We ran r2SCAN on Ca$_2$LuSe$_2$S (P$\bar{3}$m1, No. 164) and found that its bulk modulus K is 67 GPa.

We ran r2SCAN+SOC on Cd$_\text{Al}$ in Rh$_6$Al$_2$B (Fm$\bar{3}$m, No. 225) (1 out of 8) and found that its D(E) averaged from about 0.4 eV below to about 0.4 eV above E$_F$ is 0.723 states/eV per atom.

We ran r2SCAN on the TiMn$_2$Sb(110) surface (Fm$\bar{3}$m, No. 225) (d$_{slab}$ = 4.2 Å) (remark: doubtful) and found that its workfunction is 3.9 eV.

We ran r2SCAN on SrNi$_2$P$_2$ (I4/mmm, No. 139) and found that its absolute value of the nuclear quadrupole coupling constant of nickel is 5.73 MHz, its highest nuclear quadrupole resonance frequency of nickel is 2.87 MHz, its V$_{zz}$(P) is 1.82 ×10²¹ V/m² and its EFG asymmetry parameter η at the P site is 0.00.

When cubic Laves phase HfV$_2$ is calculated with r2SCANh, the Debye temperature is 330 K. Measurements on it find a Debye temperature of 187 K (Laves phase, calorimetric).

We ran DSH on Ag$_2$ZnSiS$_3$Se (Cm, No. 8) and found that its calculated E$_{gap}$ is 2.2 eV.

When Li2MnCl4 (Imma) is calculated with r2SCAN+U, the Néel transition temperature is 2.2 K, the magnetic transition temperature (MFA) is 3.6 K, the T$_{CW}$ is -2.6 K, the magnon energy bandwidth is 0.77 meV, the maximum magnon velocity is 0.25 km/s and the minimum spin-wave velocity is 0.08 km/s.

We ran r2SCAN on PdTeI (P4$_2$/mmc, No. 131) and found that its electron–phonon mass-enhancement parameter λ is 0.59, its Σλ_ν/λ for the three lowest phonon branches (ν = 1–3) is 20 %, its SC transition temperature (Tc) is 1.1 K, its superconducting critical temperature T$_c$ (anisotropic calculation) is 1.4 K, its McMillan T$_c$ is 1.2 K and its Tc (Allen-Dynes) is 1.2 K.

When Mg2CdZnO4 (I-42m) is calculated with r2SCAN, the average longitudinal optical (LO) phonon energy is 71 meV.

We ran r2SCAN on Ba$_2$Au$_3$Ga$_4$Sn (P$\bar{4}$m2, No. 115) and found that its elastic stiffness C11 is 98.8 GPa, its elastic stiffness C12 is 40.2 GPa, its elastic stiffness C13 is 53.2 GPa, its elastic stiffness C33 is 95.6 GPa, its elastic stiffness C44 is 29.2 GPa and its elastic stiffness C66 is 19.3 GPa.

We ran r2SCAN on the Fe$_3$B$_2$(110) surface (P4/mbm, No. 127) (outermost layer half a plane of B, subsurface Fe$_2$B$_2$) and found that its workfunction is 5.3 eV.

When La$_6$FePb$_2$ (Fm$\bar{3}$m, No. 225) is calculated with r2SCAN, the maximum magnetic moment on an individual atom is 0.09 μ_B, the saturation magnetisation μ_0M_s is 0.01 T and the absolute DOS spin polarization at E$_F$ is 2 %.